Computed values

We ran r2SCAN+rVV10 on TlMnScSe3 (Cmcm, #63) and found that its formation enthalpy is -1.25 eV/atom.
We ran r2SCAN+rVV10 on Ni5Se8 (F-43m, #216) and found that its formation enthalpy is -0.34 eV/atom.
When Zr3RhN (Cmcm, #63) is calculated with r2SCAN, the formation enthalpy is -1.20 eV/atom.
When Al2SnO5 (Cm, #8) is calculated with r2SCAN, the formation enthalpy is -2.68 eV/atom.
We ran r2SCAN on ScHfPd2 (P4/mmm, #123) and found that its formation enthalpy is -0.75 eV/atom.
When BaCuP (P-6m2) is calculated with AM05, the formation enthalpy is -0.76 eV/atom.
We ran PBEsol on PbGe4S2Se3 (R3m, #160) and found that its formation enthalpy is -0.30 eV/atom.
We ran r2SCAN on strontium iron niobate (Sr2FeNbO6) (Fm-3m, #225) and found that its formation enthalpy is -2.90 eV/atom.
When Au5Cu4 (I4/mmm, #139) is calculated with AM05 (remark: doubtful: it includes the strain energy of another functional's geometry), the formation enthalpy is -0.03 eV/atom.
When La2MgScNi4Ga4 (C2/m, #12) is calculated with LDA (remark: doubtful: it includes the strain energy of another functional's geometry), the formation enthalpy is -0.55 eV/atom.
When MgCd2Sn2Te5 (R-3m, #166) is calculated with revTPSS (remark: doubtful: it includes the strain energy of another functional's geometry), the formation enthalpy is -0.41 eV/atom.
When Lu12VMo4ReFe18 (P-3m1, #164) is calculated with r2SCAN, the formation enthalpy is -0.03 eV/atom.
We ran r2SCAN on SrCaAl4O8 (Imm2) and found that its formation enthalpy is -3.32 eV/atom.
When RbPt2Se3 (R-3m, #166) is calculated with PET-OMAD-S (machine-learned potential), the formation enthalpy is -0.63 eV/atom.
When Mn4Rh4BiSb3 (P-43m) is calculated with AM05 (remark: doubtful: it includes the strain energy of another functional's geometry), the formation enthalpy is -0.10 eV/atom.
When BaSbAs (P21/m, #11) is calculated with PBEsol, the formation enthalpy is -0.81 eV/atom.
When Ca2ZnSb2 (Pm, #6) is calculated with r2SCAN, the formation enthalpy is -0.96 eV/atom.
When Cs2UI4F2 (C2/m, #12) is calculated with r2SCAN+U, the formation enthalpy is -2.21 eV/atom.
When Zr4SbAsP2 (P-6m2, #187) is calculated with r2SCAN, the formation enthalpy is -1.39 eV/atom.
When ThAuSi (P-6m2, #187) is calculated with r2SCAN, the formation enthalpy is -0.85 eV/atom.
When La2NiRh4As3 (P-4m2) is calculated with r2SCAN, the formation enthalpy is -0.94 eV/atom.
We ran r2SCAN on LiLa3B2O8 (P-3m1, #164) and found that its formation enthalpy is -3.26 eV/atom.
When Re2Al (I4/mmm, #139) is calculated with PET-OMat (a learned potential that was trained on PBE), at its own relaxed structure and not DFT's, the formation enthalpy is -0.27 eV/atom.
We ran r2SCAN on MgZr3N4 (I4/mmm, #139) and found that its formation enthalpy is -1.80 eV/atom.
We ran r2SCAN on PdZn2 (Cmm2, #35) and found that its formation enthalpy is -0.45 eV/atom.
We ran SOGGA11 on CGeSi3 (C2/m, #12) and found that its formation enthalpy is 0.27 eV/atom.
When BaEu2ZnO5 (Pnma, #62) is calculated with r2SCAN, the formation enthalpy is -2.75 eV/atom.
We ran r2SCAN-L on TaZrS3Te (P3m1, #156) (remark: doubtful: it includes the strain energy of another functional's geometry) and found that its formation enthalpy is -1.14 eV/atom.
We ran revTPSS on ZnB12O14(OH)10 (P21/c, #14) and found that its formation enthalpy is -1.88 eV/atom.
We ran r2SCAN on Fe2CoPd9 (P4/mmm, #123) and found that its formation enthalpy is -0.10 eV/atom.
We ran PBEsol on Ti5Cu2Ni (I4/mmm, #139) and found that its formation enthalpy is -0.07 eV/atom.
When Mg2InGa (P4/mmm, #123) is calculated with r2SCAN, the formation enthalpy is -0.13 eV/atom.